Simulation summary

Calculations on HfTiGe2 (space group Amm2, #38) with r2SCAN+rVV10 (remark: doubtful) yield a conventional cell volume (8 atoms) of 137.7 Å³ and a volume per atom of 17.21 Å³.

With DFT (LDA), we obtain for Ni2SbTe2 (space group P6_3/mmc, #194) a conventional cell volume (Z = 2) of 199.7 Å³.

Calculations on Ca2Pd5Cu2Ge (space group P4/mbm) with DFT-r2SCAN yield a conventional cell volume (Z = 2) of 332.0 Å³.

Calculations on TiTaHfCo9 (space group P4mm, #99) with DFT-PBEsol yield a conventional cell volume of 138.3 Å³ and a number of formula units Z of 1.

With DFT-r2SCAN, we obtain for MgZn2Te3 (space group C222_1, #20) a conventional cell volume of 726.4 Å³ and a number of formula units Z of 4.

With DFT (LDA), we obtain for CuBi (space group P2_1/c, #14) a conventional cell volume of 712.0 Å³, a number of formula units Z of 16 and a volume per atom of 22.25 Å³.

Calculations on CoCu2Ni (space group C2/m, #12) with DFT-r2SCAN yield a conventional cell volume of 88.41 Å³ and a number of formula units Z of 2.

Calculations on CdPbSSe (space group R3m) with DFT-PBEsol yield a conventional cell volume (hexagonal axes) of 286.6 Å³ and a number of formula units Z of 3.

With SevenNet-0+D3(BJ) (machine-learned potential), we obtain for CrO3 (space group Ama2, #40) a conventional cell volume (16 atoms) of 222.7 Å³.

Calculations on BaTcO3 (space group P6_3/mmc, #194) with DFT-HSE06 yield a conventional cell volume of 276.6 Å³, a number of atoms in the cell of 20 and a volume per atom of 13.83 Å³.

Calculations on Ca4PAt5 (space group C2/m) with r2SCAN+rVV10 yield a conventional cell volume of 743.8 Å³ and a number of atoms in the cell of 20.

With DFT-r2SCAN, we obtain for Ca3AgO4 (space group Pm-3m) a conventional cell volume (8 atoms) of 106.7 Å³.

Calculations on FeCoGa2 (space group P4/mmm, #123) with DFT-r2SCAN yield a conventional cell volume (Z = 1) of 48.24 Å³ and a volume per atom of 12.06 Å³.

Calculations on BaYAgS3 (space group C2/m, #12) with DFT-r2SCAN yield a conventional cell volume of 595.0 Å³, a number of formula units Z of 4 and a volume per atom of 24.79 Å³.

With DFT-r2SCAN, we obtain for Fr2RbBiH2F4 (space group I4/mmm, #139) a conventional cell volume of 477.9 Å³ and a number of atoms in the cell of 20.

Calculations on SrHf4S8 (space group C2/m, #12) with r2SCAN+rVV10 yield a conventional cell volume (26 atoms) of 646.1 Å³ and a volume per atom of 24.85 Å³.